| formula | symmetry | system | theory | remark | result |
|---|---|---|---|---|---|
| AlTi5 | P-6m2 | at 10 gigapascals | MACE-MPA-0 (machine-learned potential) | - | lowest optical phonon at the zone centre (negative if imaginary) 69.55 cm⁻¹ |
| Ga9La10MgO30 | P-1 | - | DFT-r2SCAN | - | formation energy -2.96 eV per atom |
| As2Ca3O8 | R-3m | - | DFT-r2SCAN | - | distance to the next valence band 0.00 eV |
| F6In2V | P2_1/c | - | r2SCAN+U | - | largest spin moment within a sphere 1.52 μB; best other order less best altermagnet -25 meV per magnetic atom |
| Zr2Pt2GaSb | I-42d | N on Sb's site | r2SCAN with HSE06 band edges | - | unpaired electrons (charge 0) 0.00; unpaired electrons (charge -1) 1; unpaired electrons (charge -2) 0.00; unpaired electrons (charge -3) 1; unpaired electrons (charge -4) 0.00 |
| AgCo4Sn5 | P4/mmm | - | PET-OMat-S (machine-learned potential) | - | formation energy 0.13 eV per atom |
| C6H4BrClO | P2_1/c | - | DFT-HSE06 | - | calculated least direct gap 4.47 eV; calculated band gap with spin-orbit coupling 4.47 eV |
| FeGeYb | C2/m | - | DFT-r2SCAN | - | log moment slope with log volume 0.04; hydrostatic bulk modulus 49.5 GPa |
| GeLa2Ni4P3 | P-4m2 | - | DFT-r2SCAN | - | quadrupole coupling size (Ge) 69.8 MHz; highest NQR line (Ge) 11.6 MHz |
| Ca2MnSe3 | Cmcm | - | r2SCAN+rVV10 | - | electron density of states mass 0.65 m_e; effective density of conduction states at 300 K 1.3e+19 per cm³; distance to the next conduction band of its spin 0.29 eV; hole mass 3.5 m_e; hole density of states mass 5.5 m_e; effective density of valence states at 300 K 3.3e+20 per cm³ |
| Ba2N3Ta | C2/c | - | DFT-r2SCAN | - | density 6.79 g/cm³; energy above competing phases -256 meV/atom; cohesive energy 5.72 eV/atom |
| FeInO3 | P6_3mc | - | r2SCAN+U | - | formation energy -1.79 eV per atom |
| CaIn3Mg | I-4m2 | - | DFT-r2SCAN | metallic, and in good metals electrons carry most of the heat | bulk over shear modulus 1.72; longitudinal sound speed 3.92 km/s; transverse sound speed 2.24 km/s; mean sound speed 2.49 km/s; Debye temperature 248 K; minimum lattice thermal conductivity 0.52 W/(m K) |
| BaCuF6Fe | P2_12_12_1 | - | r2SCAN+U | - | volume 14.6 Å³ per atom |
| Br2ClInSr | P2_1/m | - | PET-OMAD-S (machine-learned potential) | - | formation energy -1.70 eV per atom |
| Fm-3m Pb(110) on P-43n Ag3PO4(110) | - | - | r2SCAN+rVV10 | this method failed a lab check: work of separation | work of separation 1.16 J/m² |
| Sr2MgPt3Ga4 | P-4m2 | - | DFT-r2SCAN | - | width of hyperbolic range 0.00 eV; mean interband ε2 from 800 to 2500 nm 35 |
| CuZn4 | Cm | - | DFT-r2SCAN | - | volume 14.4 Å³ per atom |
| AlIrZnZr | F-43m | - | DFT-r2SCAN | - | mean Bader charge (Zr) 1.55 e; mean Bader charge (Ir) -2.85 e; mean Bader charge (Zn) -0.25 e; mean Bader charge (Al) 1.55 e |
| Ba3O6Sb | R-3 | - | DFT-r2SCAN | - | sizes of spin moments (with spin-orbit coupling, O) 0.16 μB; net spin moment (with spin-orbit coupling) 1.00 μB per formula unit |
| ZrNbTi2V2Ru2 | P-4m2 | - | r2SCAN+D3(BJ) | - | density of states within about 0.4 eV of the Fermi level 0.769 states/eV per atom; largest spin moment on one atom 1.942 μB |
| β-Ga2O3 | - | lithium-sulfur pair (Li_Ga–S_O) | DFT-r2SCAN | - | binding energy (positive if they attract) (Li_Ga(0) + S_O(+2) → Li_Ga–S_O(+2)) 3.82 eV; binding energy (positive if they attract) (Li_Ga(-2) + S_O(+2) → Li_Ga–S_O(0)) 2.31 eV; binding energy (positive if they attract) (Li_Ga(-2) + S_O(0) → Li_Ga–S_O(-2)) 0.32 eV |
| FeSnV6 | Pm-3 | - | DFT-r2SCAN | - | density 7.17 g/cm³ |
| PtSnSe | Pca21 | - | DFT-HSE06 | - | electronic permittivity 18.8; refractive index 4.34; birefringence 0.092; reflectance below the gap 0.391; electronic polarisability 12.9 Å³ per formula unit |